DFT results

At the r2SCAN level, SrY2O4 (Pnma) shows an αV/3 at 1000 K of 11.8 ×10⁻⁶ K⁻¹.